Computed values

Within r2SCAN meta-GGA, Mn3B (No. 63) is found to have a field gradient Vzz (B) of -0.37 ×10²¹ V/m², a field gradient's asymmetry (B) of 0.72, a quadrupole coupling size (B) of 0.365 MHz and a highest NQR line (B) of 0.197 MHz.

Li2NpSe3 (No. 65) was studied in r2SCAN meta-GGA, where its field gradient Vzz (Li) equals 0.047 ×10²¹ V/m², its field gradient's asymmetry (Li) equals 0.22, its quadrupole coupling size (Li) equals 0.045 MHz and its highest NQR line (Li) equals 0.023 MHz.

AuCrS2 (No. 160) was studied in r2SCAN meta-GGA, where its field gradient Vzz (Cr) equals 1.28 ×10²¹ V/m², its field gradient's asymmetry (Cr) equals 0.00, its quadrupole coupling size (Cr) equals 4.64 MHz and its highest NQR line (Cr) equals 2.32 MHz.

Within r2SCAN meta-GGA, NaBaP3O9·3H2O (P-1) is found to have a field gradient Vzz (Na) of -0.32 ×10²¹ V/m², a field gradient's asymmetry (Na) of 0.16, a quadrupole coupling size (Na) of 0.800 MHz, a highest NQR line (Na) of 0.402 MHz, a field gradient Vzz (Ba) of -3.79 ×10²¹ V/m² and a field gradient's asymmetry (Ba) of 0.40.